DFT (r2SCAN) gives WCo3 (space group I4/mmm) a worst-axis ρ_0λ of 34.7 ×10⁻¹⁶ Ω m². DFT (r2SCAN) gives BaCaPd2Al4 (space group Amm2) a worst-axis ρ_0λ of 23.7 ×10⁻¹⁶ Ω m². DFT (r2SCAN) gives LaRh2Ge (space group Cmcm) a worst-axis ρ_0λ of 32.7 ×10⁻¹⁶ Ω m². DFT (r2SCAN) predicts that Ca2Au4Ga3Al (space group P-4m2) has a worst-axis ρ_0λ of 39.9 ×10⁻¹⁶ Ω m². DFT (r2SCAN) predicts that Mg₂Co₃Zn (space group R3̄m) has a worst-axis ρ_0λ of 14.5 ×10⁻¹⁶ Ω m² and a spin polarisation of the current of 55 %. DFT (r2SCAN) predicts that La₂CeN₃ (space group C2/c) has a worst-axis ρ_0λ of 65.6 ×10⁻¹⁶ Ω m². DFT (r2SCAN) gives La2Rh4Ga3 (space group Cmce) a worst-axis ρ_0λ of 32.4 ×10⁻¹⁶ Ω m². DFT (r2SCAN) gives ScNb₂Si₂ (space group P4/mbm) a worst-axis ρ_0λ of 61.5 ×10⁻¹⁶ Ω m². DFT (r2SCAN) predicts that La₃Ge₂Si₄ (space group C2/m) has a worst-axis ρ_0λ of 24.1 ×10⁻¹⁶ Ω m². DFT (r2SCAN) predicts that La2Pd4AgGa3 (space group P-4m2) has a worst-axis ρ_0λ of 24.9 ×10⁻¹⁶ Ω m². DFT (r2SCAN) gives Ti₄CSb₂N (space group P3̄m1) a worst-axis ρ_0λ of 23.5 ×10⁻¹⁶ Ω m². DFT (r2SCAN) gives Mg₂HfTiRh₄ (space group P4/mmm) a worst-axis ρ_0λ of 40.1 ×10⁻¹⁶ Ω m². DFT (r2SCAN) gives LiBa₃Re₂O₉ (space group P3̄m1) a worst-axis ρ_0λ of 376 ×10⁻¹⁶ Ω m². DFT (r2SCAN) predicts that BaAg₃ (space group Pmmn) has a worst-axis ρ_0λ of 60.3 ×10⁻¹⁶ Ω m². DFT (r2SCAN) gives HfPdIn₅ (space group P4/mmm) a worst-axis ρ_0λ of 25.6 ×10⁻¹⁶ Ω m². DFT (r2SCAN) gives Sc₂Pt₇Al₁₂ (space group P6̄) a worst-axis ρ_0λ of 31.0 ×10⁻¹⁶ Ω m². DFT (r2SCAN) predicts that Ti4VB6 (space group Cmmm) has a worst-axis ρ_0λ of 27.5 ×10⁻¹⁶ Ω m². DFT (r2SCAN) predicts that Y2CoZn (space group P21/m) has a worst-axis ρ_0λ of 45.5 ×10⁻¹⁶ Ω m². DFT (r2SCAN) gives Pd2Pt5Bi (space group Pbam) a worst-axis ρ_0λ of 14.4 ×10⁻¹⁶ Ω m². DFT (r2SCAN) gives MnN (space group P63/mmc) a worst-axis ρ_0λ of 22.7 ×10⁻¹⁶ Ω m². DFT (r2SCAN) gives Cu₂MnS₃ (space group C2/m) a worst-axis ρ_0λ of 66.8 ×10⁻¹⁶ Ω m² and a spin polarisation of the current of 93 %. DFT (r2SCAN) gives In₈As (space group I4/mmm) a worst-axis ρ_0λ of 12.5 ×10⁻¹⁶ Ω m². r²SCAN+rVV10 gives Ba4IrBr4 (space group C2/m) a worst-axis ρ_0λ of 717 ×10⁻¹⁶ Ω m². DFT (r2SCAN) predicts that YAg6Sn6 (space group Immm) has a worst-axis ρ_0λ of 28.5 ×10⁻¹⁶ Ω m². DFT (r2SCAN) predicts that Mg₃Rh₃Ga (space group Cmmm) has a worst-axis ρ_0λ of 18.5 ×10⁻¹⁶ Ω m². DFT (r2SCAN) gives Ru a worst-axis ρ_0λ of 5.09 ×10⁻¹⁶ Ω m². DFT (r2SCAN) gives ErGa₆ (space group P4/nbm) a worst-axis ρ_0λ of 37.7 ×10⁻¹⁶ Ω m². DFT (r2SCAN) gives Ti₂GaN (space group R3m) a worst-axis ρ_0λ of 20.4 ×10⁻¹⁶ Ω m². DFT (r2SCAN) gives La₂Cu₄Al₃Sn (space group P4̄m2) a worst-axis ρ_0λ of 20.6 ×10⁻¹⁶ Ω m². r²SCAN+rVV10 gives Sr₃Rh₂Sb₃ (space group Cmcm) a worst-axis ρ_0λ of 40.5 ×10⁻¹⁶ Ω m². DFT (r2SCAN) gives Ru₂ZnSi (space group Cmcm) a worst-axis ρ_0λ of 8.98 ×10⁻¹⁶ Ω m². DFT (r2SCAN) gives Zr₃Mn₈Zn (space group P3m1) a worst-axis ρ_0λ of 55.1 ×10⁻¹⁶ Ω m².